- Sc$_2$GeO$_5$ in C2/c, (001) face, outermost layer GeO, subsurface Sc, from the bulk band edges: HSE06 hybrid DFT surface ionization potential 7.29 eV